Computed values

We ran r2SCAN shifted to the HSE06 gap on RaLa2FeS5 [I4/mcm] and found that its index of refraction at 589 nm for light polarized perpendicular to the c-axis is 2.57 and its n$_{c}$(589 nm) is 0.57. We ran r2SCAN+rVV10 with HSE06 band edges on C2/m MnPS3(001) on Fd-3m Si(111), fit 3 and found that its valence band step from Si to MnPS$_{3}$ is -1.53 eV and its conduction band step from Si to MnPS$_{3}$ is 0.343 eV.